First-principles data

Crystal & Space group & Method & Result \\
\hline
Na$_3$As (trisodium arsenide) & P6$_3$cm & r²SCAN+rVV10 & unit-cell volume (Z = 6) 585.4 Å³ \\
NaCrO(AsO$_4$) & C2/c & r²SCAN+U & volume of the conventional unit cell 363.8 Å³; number of formula units Z 4 \\
NaSnSb & P6$_3$mc & HSE06 & volume of the unit cell 192.1 Å³; number of atoms in the cell 6 \\
Sc$_2$InGaO$_6$ & P$\bar{3}$m1 & LDA & cell volume V 117.3 Å³; number of atoms in the cell 10 \\
AuSbO2 & P21/c & r²SCAN+rVV10 & unit cell volume (Z = 16) 944.6 Å³; volume per atom 14.76 Å³ \\
PbCd$_2$SnTe$_4$ & Pmmm & mBEEF & cell volume V (8 atoms) 242.8 Å³ \\
Hf$_2$Cr$_3$Ru & P6$_3$/mmc & PBE & volume of the unit cell 182.2 Å³; number of atoms in the cell 12 \\
SrMgO$_2$ & P4/mmm & PBEsol & cell volume (4 atoms) 55.46 Å³ \\